| Formula | Symmetry | Case | Functional | Result |
|---|---|---|---|---|
| Mg6TeS5 | Cm, no. 8 | - | r2SCAN+D3(BJ) | wavenumber of the lowest-lying optical phonon at the Brillouin zone centre (negative if imaginary) 89.68 cm⁻¹ |
| SrSbBiO6 | P312 | +3% uniaxial strain along [11-20], other dimensions held | DFT (r2SCAN) | wavenumber of the lowest-lying optical phonon at the Brillouin zone centre (negative if imaginary) 107.8 cm⁻¹; average electronic part of the relative permittivity 3.738; directionally averaged long-wavelength refractive index 1.933 |
| Mg3Cu2In | P4/mmm, no. 123 | -0.75% biaxial strain parallel to (001) | DFT (r2SCAN) | wavenumber of the lowest-lying optical phonon at the Brillouin zone centre (negative if imaginary) 60.37 cm⁻¹ |
| TeSe2 | C2/m | - | r2SCAN+D3(BJ) | wavenumber of the lowest-lying optical phonon at the Brillouin zone centre (negative if imaginary) -80.97 cm⁻¹ |
| A15 V3Al | - | +1.5% [110] uniaxial strain | MACE-MPA-0 (machine-learned potential) | wavenumber of the lowest-lying optical phonon at the Brillouin zone centre (negative if imaginary) 78.51 cm⁻¹ |
| Cs2BaSn2Te4 | C2/m, no. 12 | - | optB88-vdW | wavenumber of the lowest-lying optical phonon at the Brillouin zone centre (negative if imaginary) 35.10 cm⁻¹ |
| LiAg2Si | Fm-3m, no. 225 | at the lattice parameters of LiCu2Si | DFT (r2SCAN) | wavenumber of the lowest-lying optical phonon at the Brillouin zone centre (negative if imaginary) 186.0 cm⁻¹; λep 0.184; electronic mean free path at T = 300 K 32.13 nm |
| KInO2 | R-3m, no. 166 | at the lattice parameters of KLuO2 | B3LYP | wavenumber of the lowest-lying optical phonon at the Brillouin zone centre (negative if imaginary) 95.73 cm⁻¹ |
| AuLaO2 | R-3m | on the lattice of AgLaO2 | optPBE-vdW | wavenumber of the lowest-lying optical phonon at the Brillouin zone centre (negative if imaginary) 80.81 cm⁻¹ |
| Mg3PtGa3Ge2 | P-62m, no. 189 | - | PET-MAD-S 1.6 (machine-learned potential) | wavenumber of the lowest-lying optical phonon at the Brillouin zone centre (negative if imaginary) 49.72 cm⁻¹ |
| MgTi2O4 | Fd-3m, no. 227 | +1% [001] uniaxial strain | GFN1-xTB (tight binding) | wavenumber of the lowest-lying optical phonon at the Brillouin zone centre (negative if imaginary) 69.08 cm⁻¹ |
| LuScNb2O8 | Cm, no. 8 | - | DFT-PBEsol | wavenumber of the lowest-lying optical phonon at the Brillouin zone centre (negative if imaginary) 66.51 cm⁻¹; average electronic part of the relative permittivity 4.544; directionally averaged long-wavelength refractive index 2.132 |
| Be2ZnCdSe4 | Pc, no. 7 | - | DFT-PBEsol | wavenumber of the lowest-lying optical phonon at the Brillouin zone centre (negative if imaginary) 50.75 cm⁻¹ |
| ScHfN2 | P63/mmc | - | hybrid DFT (HSE06) | wavenumber of the lowest-lying optical phonon at the Brillouin zone centre (negative if imaginary) 78.92 cm⁻¹ |
| LiZrRhSi | F-43m, no. 216 | - | PET-MAD-S 1.6 (machine-learned potential) | wavenumber of the lowest-lying optical phonon at the Brillouin zone centre (negative if imaginary) 179.5 cm⁻¹; lattice thermal conductivity (κxx + κyy + κzz)/3 at 300 K 3.669 W/mK; orientation-averaged phonon thermal conductivity at 300 K for isotopically pure material 3.700 W/mK |
| pyrite-type lead dioxide | - | +1.5% shear deformation between [110] and [001] | DFT (r2SCAN) | wavenumber of the lowest-lying optical phonon at the Brillouin zone centre (negative if imaginary) 24.49 cm⁻¹ |